Simulation summary

PET-MAD-S 1.6 (machine-learned potential) run on beta-Sn in I41/amd finished: lowest Γ-point phonon frequency excluding acoustic modes (imaginary reported as negative) = 40.11 cm⁻¹